Calculated properties

When Pb$_2$Sn$_4$STe$_5$ (#156) (uniaxial [11$\bar{2}$0] strain of +3%, laterally clamped) is calculated with DFT-PBEsol, the elastic strain energy is 5.853 meV atom⁻¹ and the tension-positive uniaxial stress is 2.058 GPa.